Computed values

- tetragonal MgSr2Al7 (P-4m2, no. 115): DFT (r2SCAN) unit cell volume (10 atoms) 228.3 Å³
- triclinic TiO3H4F2 (P-1, no. 2): r2SCAN+rVV10 conventional cell volume (40 atoms) 370.4 Å³
- cubic Zn2Si (Fd-3m, no. 227): PET-MAD-S 1.6 (machine-learned potential) unit-cell volume (24 atoms) 364.7 Å³, volume per atom 15.20 Å³
- rhombohedral BiRuO3 (R3c, no. 161): DFT-PBE unit cell volume (hexagonal axes, 30 atoms) 370.5 Å³